[r2SCAN+U] kotoite-type cobalt(II) orthoborate, at 300 K: lattice component of thermal conductivity (κ_l) = 6.8 W/(m K), κ_L (isotopically pure) = 6.9 W/(m K), κ_lat (grain size 100 nm) = 4.6 W/(m K), lattice thermal diffusivity = 2.3 mm²/s, volumetric heat capacity at constant volume = 2.89 MJ/(m³ K), C_v-weighted anharmonic phonon linewidth as % of frequency = 2.0
[r2SCAN shifted to the HSE06 gap] BaPd(PO4)2 (space group R-3): static refractive index n(0) = 2.07, clamped-ion dielectric permittivity ε(∞) = 4.28, real refractive index (589 nm) = 2.19, long-wavelength Δn = 0.026, 589 nm birefringence = 0.034, Abbe value = 10
[r²SCAN] hexagonal Zr3Ni2RuGa3 (space group P-62m, no. 189): zz component of the Ga electric-field-gradient tensor in its principal axis system = 4.81 ×10²¹ V/m², Ga quadrupolar asymmetry parameter η_Q = 0.43, size of the Ga NMR quadrupolar coupling C_Q = 19.9 MHz, highest zero-field quadrupole resonance frequency of the Ga nuclei = 10.2 MHz
[r²SCAN] CaAu4Zn6 (space group P-6m2): colour parameter L* = 92, a* = -1, CIELAB b* = 2, C* = 2
[PET-MAD-S 1.6 (machine-learned potential)] monoclinic Rb2ThBr2I4 (space group C2/m, no. 12) (remark: without LO-TO splitting): highest Γ-point phonon frequency = 182 cm^-1
[r²SCAN] orthorhombic Pd2Pt3Ga8 (space group Cmmm, no. 65): Pd 4d orbital occupancy per atom = 9.2, barycentre of the filled part of the Pd 4d band referenced to the Fermi energy = -4.14 eV, Pt 5d orbital occupancy per atom = 9.0, barycentre of the filled part of the Pt 5d band referenced to the Fermi energy = -4.13 eV, Ga 4s orbital occupancy per atom = 1.1, barycentre of the filled part of the Ga 4s band referenced to the Fermi energy = -7.04 eV
[r²SCAN] hexagonal Ba(BF4)3(10-11) (space group P63/m, no. 176), top layer a half layer of F, then a half layer of F, F (out of BF), B (out of BF), a half layer of F, B, a half layer of F and 3 F (remark: The work function lies outside the usual range, so it may be wrong): isotropic surface stress f (tensile positive) = 0.2 N/m
[PBEsol] Pb7C3 (space group Imm2): ΔE_f = 1.0 eV/atom
[r²SCAN] Sr3Ni2O6 (space group R-3c) (remark: the magnetic order is undecided): net magnetization = 0.2 μ_B/atom
[r²SCAN] Hf2Ni2Sn (space group P4/mbm): real part ε_1 of the complex permittivity for 633 nm light = 6.7, imaginary dielectric function ε_2(633 nm) = 23
[RPBE] RuRh (space group C2/m), (001) surface: RPBE adsorption energy of N = -0.12 eV, RPBE adsorption energy of O = 0.41 eV, RPBE adsorption energy difference E_ads(N) − E_ads(O) = -0.54 eV
[r2SCAN+rVV10] gamma-gallium(II) selenide: upper bound on the polarization switching barrier = 310 meV/atom, upper bound on the polar well depth = 4.1 meV/atom, nonpolar reference energy per atom above the polar state = 4.1 meV/atom